{"formula": "trigonal AcCrPoO6", "sg": "P-31c", "xc": "r²SCAN", "electron occupation of the 3d subshell per chromium atom": 4.0, "chromium 3d band centre (filled states only, valence band top at zero) [eV]": -2.20, "electron occupation of the 6d subshell per actinium atom": 0.9, "actinium 6d band centre (filled states only, valence band top at zero) [eV]": -3.77, "electron occupation of the 5f subshell per actinium atom": 0.4, "actinium 5f band centre (filled states only, valence band top at zero) [eV]": -3.15}
{"formula": "tetragonal LiLa2Rh4As3", "sg": "P-4m2", "xc": "r²SCAN", "electron occupation of the 5d subshell per lanthanum atom": 2.1, "normalized first moment of the occupied La 5d projected density of states about EF [eV]": -2.85, "electron occupation of the 4f subshell per lanthanum atom": 0.2, "normalized first moment of the occupied La 4f projected density of states about EF [eV]": -1.93, "electron occupation of the 4d subshell per rhodium atom": 8.3, "normalized first moment of the occupied Rh 4d projected density of states about EF [eV]": -2.75}
{"formula": "cubic Ba2DyBiO6", "sg": "Fm-3m", "xc": "r²SCAN", "electron occupation of the 6p subshell per bismuth atom": 1.1, "bismuth 6p band centre (filled states only, valence band top at zero) [eV]": -3.59, "electron occupation of the 2p subshell per oxygen atom": 5.1, "oxygen 2p band centre (filled states only, valence band top at zero) [eV]": -1.42}
{"formula": "monoclinic La2AuGe2", "sg": "C2/m", "xc": "r²SCAN", "electron occupation of the 5d subshell per lanthanum atom": 2.1, "normalized first moment of the occupied La 5d projected density of states about EF [eV]": -2.31, "electron occupation of the 4f subshell per lanthanum atom": 0.2, "normalized first moment of the occupied La 4f projected density of states about EF [eV]": -1.82, "electron occupation of the 5d subshell per gold atom": 9.5, "normalized first moment of the occupied Au 5d projected density of states about EF [eV]": -5.29}
{"formula": "tetragonal BaIn4Ga3", "sg": "P4/mmm", "xc": "r²SCAN", "electron occupation of the 4s subshell per gallium atom": 1.1, "normalized first moment of the occupied Ga 4s projected density of states about EF [eV]": -6.68, "electron occupation of the 4p subshell per gallium atom": 2.3, "normalized first moment of the occupied Ga 4p projected density of states about EF [eV]": -3.35}
{"formula": "β-rhenium dioxide", "xc": "r²SCAN", "electron occupation of the 5d subshell per rhenium atom": 4.7, "rhenium 5d band centre (filled states only, valence band top at zero) [eV]": -4.58, "electron occupation of the 2p subshell per oxygen atom": 4.9, "oxygen 2p band centre (filled states only, valence band top at zero) [eV]": -5.89}
{"formula": "monoclinic K4(CO3)2·3H2O", "sg": "C2/c", "xc": "r2SCAN+rVV10", "electron occupation of the 2p subshell per oxygen atom": 4.9, "oxygen 2p band centre (filled states only, valence band top at zero) [eV]": -3.28}
{"formula": "tetragonal ZnGa2Al", "sg": "P4/mmm", "xc": "r²SCAN", "electron occupation of the 3d subshell per zinc atom": 10, "normalized first moment of the occupied Zn 3d projected density of states about EF [eV]": -7.93, "electron occupation of the 4s subshell per gallium atom": 1.3, "normalized first moment of the occupied Ga 4s projected density of states about EF [eV]": -5.89, "electron occupation of the 4p subshell per gallium atom": 2.3, "normalized first moment of the occupied Ga 4p projected density of states about EF [eV]": -4.42}
{"formula": "CsVOF3", "sg": "Pbam", "xc": "r2SCAN+U", "electron occupation of the 5p subshell per cesium atom": 6.0, "cesium 5p band centre (filled states only, valence band top at zero) [eV]": -7.01, "electron occupation of the 3d subshell per vanadium atom": 2.9, "vanadium 3d band centre (filled states only, valence band top at zero) [eV]": -3.23, "electron occupation of the 2p subshell per oxygen atom": 4.6, "oxygen 2p band centre (filled states only, valence band top at zero) [eV]": -3.06}
{"formula": "monoclinic NiCl6F2", "sg": "C2/m", "xc": "r2SCAN+U+rVV10", "electron occupation of the 3d subshell per nickel atom": 8.1, "normalized first moment of the occupied Ni 3d projected density of states about EF [eV]": -2.51, "electron occupation of the 3p subshell per chlorine atom": 4.9, "normalized first moment of the occupied Cl 3p projected density of states about EF [eV]": -2.82, "electron occupation of the 2p subshell per fluorine atom": 5.7, "normalized first moment of the occupied F 2p projected density of states about EF [eV]": -2.98}
{"formula": "triclinic C18H26N4NiO4", "sg": "P-1", "xc": "r2SCAN+rVV10", "electron occupation of the 2p subshell per nitrogen atom": 3.3, "nitrogen 2p band centre (filled states only, valence band top at zero) [eV]": -5.11, "electron occupation of the 1s subshell per hydrogen atom": 0.7, "hydrogen 1s band centre (filled states only, valence band top at zero) [eV]": -6.11, "electron occupation of the 3d subshell per nickel atom": 8.3, "nickel 3d band centre (filled states only, valence band top at zero) [eV]": -1.58}
{"formula": "orthorhombic Ag4Zn8In", "sg": "Pmm2", "xc": "r²SCAN", "electron occupation of the 4d subshell per silver atom": 9.8, "normalized first moment of the occupied Ag 4d projected density of states about EF [eV]": -5.45, "electron occupation of the 3d subshell per zinc atom": 10, "normalized first moment of the occupied Zn 3d projected density of states about EF [eV]": -7.81, "electron occupation of the 5s subshell per indium atom": 1.3, "normalized first moment of the occupied In 5s projected density of states about EF [eV]": -5.90}
{"formula": "monoclinic La5Pd2Au5", "sg": "C2/m", "xc": "r²SCAN", "electron occupation of the 5d subshell per lanthanum atom": 2.1, "normalized first moment of the occupied La 5d projected density of states about EF [eV]": -2.46, "electron occupation of the 4f subshell per lanthanum atom": 0.2, "normalized first moment of the occupied La 4f projected density of states about EF [eV]": -2.43, "electron occupation of the 4d subshell per palladium atom": 9.3, "normalized first moment of the occupied Pd 4d projected density of states about EF [eV]": -3.17}
{"formula": "monoclinic Rb3LaV2O8", "sg": "P2_1/m", "xc": "r²SCAN", "electron occupation of the 3d subshell per vanadium atom": 3.0, "vanadium 3d band centre (filled states only, valence band top at zero) [eV]": -2.67, "electron occupation of the 2p subshell per oxygen atom": 4.9, "oxygen 2p band centre (filled states only, valence band top at zero) [eV]": -1.61}
{"formula": "trigonal Hf10Ga6C", "sg": "P-31m", "xc": "r²SCAN", "electron occupation of the 5d subshell per hafnium atom": 3.0, "normalized first moment of the occupied Hf 5d projected density of states about EF [eV]": -2.02, "electron occupation of the 4s subshell per gallium atom": 1.1, "normalized first moment of the occupied Ga 4s projected density of states about EF [eV]": -6.65, "electron occupation of the 4p subshell per gallium atom": 2.5, "normalized first moment of the occupied Ga 4p projected density of states about EF [eV]": -2.27}
{"formula": "cubic HfIrCuSn", "sg": "F-43m", "xc": "r²SCAN", "electron occupation of the 5s subshell per tin atom": 1.3, "tin 5s band centre (filled states only, valence band top at zero) [eV]": -8.99, "electron occupation of the 5p subshell per tin atom": 3.1, "tin 5p band centre (filled states only, valence band top at zero) [eV]": -4.28}